SevenNet-l3i5 (machine-learned potential) predicts that stannite Cu2HgSnSe4 has a unit cell volume of 408.9 Å³, a number of atoms in the cell of 16 and a volume per atom of 25.56 Å³.